Simulation summary

Q: What does HSE06 give for IrFr3H6 (Fm-3m)?
A: The computed band gap Eg is 4.03 eV.

Q: What does r2SCAN give for AgFeSc3 (P2_1/m)?
A: The computed band gap Eg is 0.00 eV.

Task: estimate the HSE06 result for ZrTi4N4 (I4/m) (biaxial ε∥ = -3%, (001) plane).
Answer: computed band gap Eg 0.00 eV

Task: estimate the r2SCAN result for Mg2Cd2STe3 (Pmm2).
Answer: computed band gap Eg 1.79 eV